SmPdGe (Cmcm) | PET-OMat-S (machine-learned potential) | Voigt–Reuss–Hill shear modulus: 34.63 GPa | polycrystalline Young's modulus (Hill): 91.80 GPa | largest normal-mode wavenumber at the simulation cell's Brillouin-zone center: 207.9 cm⁻¹ | ν (Hill average): 0.326 | polycrystalline longitudinal sound velocity: 3.930 km s⁻¹ | transverse sound velocity vt of the polycrystalline aggregate: 1.999 km s⁻¹
BiPd2Sc2 (#127) | r²SCAN | density of states at the Fermi energy including spin-orbit interaction: 0.58 per eV per atom
TaSr3O6 (#14) | r²SCAN | density of states at the Fermi energy including spin-orbit interaction: 0.36 per eV per atom
ScCuTlBr6 (#5) | r²SCAN+U+rVV10 | avg. Bader vol. (Tl): 31.7 Å^3 | avg. Bader vol. (Cu): 12.3 Å^3 | avg. Bader vol. (Sc): 10.4 Å^3 | avg. Bader vol. (Br): 36.7 Å^3
Na3H2I (#71) | r²SCAN | Na–H nearest-neighbor distance: 2.31 Å | Na–I nearest-neighbor distance: 3.19 Å
TaPdF6 (#12), two-dimensional crystal, 2 layers | r²SCAN+D3(BJ) | cleavage energy Ecl: 0.31 J m⁻²
Pt3OsTh2Si4 (#115) | HSE06 | theoretical electronic band gap: 0.00 eV
Ti8Ca3SrF40 (#8) | PBE0 | volume per atom: 16.2 A^3/atom
sulvanite-type Cu3VTe4 (P-43m) | HSE06 | theoretical electronic band gap: 1.10 eV
Tl2PbMnCl6 (P-1) | r²SCAN+U+rVV10 | modulus of the manganese nuclear quadrupole coupling e²Qq/h: 6.27 MHz | Mn NQR frequency ν_NQR (highest line): 1.83 MHz
BaMgAsF (P4/nmm), Ba on Mg's site, in the growth that favours it most | r²SCAN with HSE06 band edges | E_f(q = 0, EF = E_VBM): 2.65 eV | E_f(q = -1, EF = E_VBM): 5.17 eV | E_f(q = -2, EF = E_VBM): 7.94 eV
AgPd2B (#160) | vdW-DF3-opt2 | DOS within ~0.2 eV of EF: 0.241 states/eV per atom | avg. Fermi velocity vF: 7.548 10⁵ m/s
In2Bi2Te5 (#164) | rev-vdW-DF2 | theoretical band gap Eg of an isolated single layer: 0.00 eV
trilead tetraoxide (Pb3O4) (#55) | HSE06 + SOC | intrinsic electron or hole concentration at 900 K: 6.4e+14 cm⁻³
In3O7P (#160) | r²SCAN | first-order pressure coefficient of the electronic gap: 65.9 meV/GPa | theoretical volumetric deformation potential of the energy gap: -7.25 eV | theoretical direct band gap deformation potential ∂Eg,dir/∂ln V: -7.25 eV | hydrostatic bulk modulus: 110 GPa
a-Al–Hf–O (25 at.% Al, 12.5 at.% Hf and 62.5 at.% O), V_O defect, mean over sites | HSE06 (remark: this method missed its lab check; a learned potential made the glass; only 5 of 12 sites gave a value) | vertical trap level above the valence band edge for q = -1 → -2: 6.45 eV | -1 → -2 charge transition level below the conduction band bottom, atoms fixed in the relaxed structure of charge state -1: -0.61 eV
ZrP2S6 (#146) | r²SCAN+rVV10 shifted to the HSE06 gap | index of refraction at 589 nm for light polarized perpendicular to the c-axis: 2.86 | RI at 589 nm (along c): 2.54
ScBaLiAs2 (#119) | r²SCAN | conduction-band effective mass: 0.44 m0
Mn2Pd3O8 (C2/m), at 300 K | r²SCAN+U | lattice thermal conductivity along the a axis: 10 W/m·K | κph ∥ b: 19 W/m·K | lattice thermal conductivity κl in the c direction: 21 W/m·K
germanous oxide (GeO) (#31) | HSE06 | theoretical electronic band gap: 1.62 eV
Zn3CdSe3Te (#160) | PET-MAD-S 1.6 (machine-learned potential) | ΔEf: -0.76 eV per atom
ZnSrAsF (#129), V_Sr defect, in the growth that favours it most | r²SCAN with HSE06 band edges | E_f(q = 0, EF = E_VBM): 2.45 eV | E_f(q = -1, EF = E_VBM): 2.49 eV | E_f(q = -2, EF = E_VBM): 2.65 eV
VTaAg6S8 (#115), p-type transport | HSE06 + SOC | Seebeck coefficient at 900 K and a carrier concentration of 1e+18 cm⁻³: 731 uV/K | Seebeck coefficient at 900 K and a carrier concentration of 1e+19 cm⁻³: 533 uV/K | Seebeck coefficient at 900 K and a carrier concentration of 1e+20 cm⁻³: 336 uV/K | Seebeck coefficient at 900 K and a carrier concentration of 1e+21 cm⁻³: 145 uV/K
Sr2ZnMoO6 (C2/m) | r²SCAN | energy above the convex hull: 3 meV atom⁻¹ | cohesive energy (E_coh): 5.37 eV per atom | crystallographic density Dx: 5.78 g/cm^3